DFT results

Within harmonic phonons (r2SCAN+U, with PBEsol+U's Born charges), V2HfO6 (C2/m) is found to have a r2SCAN+U vibrational entropy S_vib at 298 K of 167.4 J/(mol K), a harmonic isochoric heat capacity at 298 K from r2SCAN with a Hubbard U correction of 163.8 J/(mol K), a min ω_ph(q) over cell-doubling q (r2SCAN+U, < 0 if imaginary) of 47 1/cm, a ratio of upper to lower edge of the lowest phonon band gap (r2SCAN+U, 1 if no gap) of 1.08, a r2SCAN+U maximum zone-center phonon frequency without the nonanalytic correction of 971 1/cm and a r2SCAN+U most negative phonon frequency (0 if no imaginary modes) of 0 1/cm.
Within harmonic phonons (r2SCAN+U, with PBEsol+U's Born charges), Mn2Ca3Si3O12 (I41/a) is found to have a r2SCAN+U vibrational entropy S_vib at 298 K of 302 J/(mol K), a harmonic isochoric heat capacity at 298 K from r2SCAN with a Hubbard U correction of 346 J/(mol K), a min ω_ph(q) over cell-doubling q (r2SCAN+U, < 0 if imaginary) of 45 1/cm, a ratio of upper to lower edge of the lowest phonon band gap (r2SCAN+U, 1 if no gap) of 1.21, a r2SCAN+U maximum zone-center phonon frequency without the nonanalytic correction of 995 1/cm and a r2SCAN+U most negative phonon frequency (0 if no imaginary modes) of 0 1/cm.
Within harmonic phonons (r2SCAN+U, with PBEsol+U's Born charges), LiNiPO4 (Cmcm) is found to have a r2SCAN+U vibrational entropy S_vib at 298 K of 103.6 J/(mol K), a harmonic isochoric heat capacity at 298 K from r2SCAN with a Hubbard U correction of 116.2 J/(mol K), a min ω_ph(q) over cell-doubling q (r2SCAN+U, < 0 if imaginary) of 102 1/cm, a ratio of upper to lower edge of the lowest phonon band gap (r2SCAN+U, 1 if no gap) of 1.05, a r2SCAN+U maximum zone-center phonon frequency without the nonanalytic correction of 1146 1/cm and a r2SCAN+U most negative phonon frequency (0 if no imaginary modes) of 0 1/cm.
V4MgCu3O14 (P1) was studied in harmonic phonons (r2SCAN+U, with PBEsol+U's Born charges), where its r2SCAN+U vibrational entropy S_vib at 298 K equals 442 J/(mol K), its harmonic isochoric heat capacity at 298 K from r2SCAN with a Hubbard U correction equals 400 J/(mol K), its min ω_ph(q) over cell-doubling q (r2SCAN+U, < 0 if imaginary) equals 47 1/cm, its ratio of upper to lower edge of the lowest phonon band gap (r2SCAN+U, 1 if no gap) equals 1.02, its r2SCAN+U maximum zone-center phonon frequency without the nonanalytic correction equals 992 1/cm and its r2SCAN+U most negative phonon frequency (0 if no imaginary modes) equals 0 1/cm.